First-principles data

Q: What does a search for hops corrected in HSE06 (with a learned potential, which alone relaxed some or all structures) give for calcite-type InBO3 (R-3c) (ion: H, by: interstitial, directions: 3)?
A: The HSE06 3D percolation barrier for interstitial H migration is 1.08 eV.